formula & space group & system & functional & remark & result \\
\hline
Hg4BeSe5 & I-4 & holes & r2SCAN with spin–orbit coupling & The undoped crystal's own electrons and holes change the coefficient by 10 μV/K or more up to 10¹⁹ per cm³ at 300 K, up to 10¹⁹ at 600 K and up to 10²⁰ at 900 K, and the second set's often at heavier doping and lower temperature too. Those values, of which some even have their sign reversed, hang on the gap, and on giving electrons and holes the same relaxation time. r2SCAN usually makes a gap too narrow. HSE06 gives these bands a gap of 0.50 eV & Seebeck coefficient α for a doping density of 1e+18/cm³ at 300 K 23 μV/K; Seebeck coefficient α for a doping density of 1e+19/cm³ at 300 K 281 μV/K; Seebeck coefficient α for a doping density of 1e+20/cm³ at 300 K 132 μV/K; Seebeck coefficient α for a doping density of 1e+21/cm³ at 300 K 51 μV/K \\
BaSb2B2O7 & #155 & tellurium atom occupying an antimony lattice site (Te(Sb)) & DD-RSH-CAM & - & (+1/0) level relative to the valence band maximum 3.81 eV; donor ionization energy (+1/0) 0.72 eV; acceptor ionization energy (0/-1) 3.97 eV; (0/-1) level's depth below the conduction band minimum 0.56 eV \\
K2Ga2As3 (potassium gallium arsenide) & #14 & - & r2SCAN+rVV10 & - & energy above the ground-state hull 0.0 meV atom⁻¹; E_coh per atom 3.04 eV atom⁻¹; theoretical density 4.10 g/cm3 \\
Y-Co-Al compound YCo2Al2 & #139 & - & PBEsol+DMFT & - & max. long-lived d moment (PM state) 0.199 Bohr magnetons; largest instantaneous d-electron local moment 1.408 Bohr magnetons; quasiparticle mass enhancement 1/Z 1.318 \\
HfZrPtS6 (hafnium zirconium platinum sulfide) & #8 & - & r2SCAN+rVV10 & - & length of lattice vector a 13.44 Å; cell length b 3.613 Å; length of lattice vector c 8.253 Å; theoretical density 5.671 g/cm3; mean nearest-neighbour distance 2.465 Å; β (conventional cell) 106.2 degrees \\
HgAg2GeTeSSe2 & #1 & - & MS1 & doubtful: the gap is so narrow that the bands may be inverted & direction-averaged hole mass m_h (harmonic mean) 0.167 mₑ \\
Sc2PdSb3 (scandium palladium antimonide) & #115 & - & r²SCAN & - & K_0 83 GPa \\
Ag2SnSe3 (silver tin selenide) & #36 & (010) slab, 3.7 Å thin film & HSE & - & mean nearest-neighbour distance 2.507 Å; distance between the top and bottom atomic planes of the slab 1.968 Å; closest atom–atom distance 2.457 Å \\
TaRb3CO8 & #8 & - & DD-r2SCANH & - & calculated minimum direct band gap 8.461 eV \\
C12H6Br2Cu2FeN8 & #15 & - & r2SCAN+rVV10 & - & magnetic moment per atom 0.00 μB per atom \\
Ba5Bi2O10 & Cc & at 300 K & r²SCAN & - & a-axis phonon thermal conductivity κ_ph 0.74 W/m·K; κ_L along b 0.70 W/m·K; lattice thermal conductivity κ_l in the c direction 0.81 W/m·K \\
La-Y-Ru compound LaYRu & #189 & - & r²SCAN & - & electric field gradient V_zz at La -5.83 ×10²¹ V/m²; EFG asymmetry parameter η at the La site 0.93; absolute value of eQV_zz/h at the lanthanum nucleus 29.0 MHz; highest ν_NQR(La) 5.65 MHz; electric field gradient V_zz at Y -2.05 ×10²¹ V/m²; EFG asymmetry parameter η at the Y site 0.67 \\
Ag-Ga-Al compound Ag3Ga6Al & #164 & - & r²SCAN & - & rigidity modulus 24.0 GPa; tensile modulus 65.2 GPa; Poisson's ratio ν 0.36; theoretical density 7.46 g/cm3; bulk modulus (K) 76.4 GPa; elastic anisotropy index Aᵁ 1.1 \\
C16H24AgKN4O12 & #87 & conduction electrons & HSE06 with spin–orbit coupling & The electrons are so heavy that they may hop rather than move in bands, which the calculation assumes & Seebeck coefficient α for a doping density of 1e+18/cm³ at 900 K -710 μV/K; Seebeck coefficient α for a doping density of 1e+19/cm³ at 900 K -511 μV/K \\
Y-Au-Zn-Ga compound Y2Au4ZnGa3 & #115 & - & r²SCAN & - & average volume per atom 19.5 A^3/atom \\
L12 Pd3V & - & - & HSEsol & - & calculated energy band gap 0.00 eV \\